Q: What does r²SCAN+SOC give for MnAl2 in I41/amd?
A: The E_MAE is 0.022 meV per magnetic atom, the magnetic hardness parameter κ is 0.42, the BH_max limit is 109 kJ/m³ and the μ₀M_spin is 0.77 T.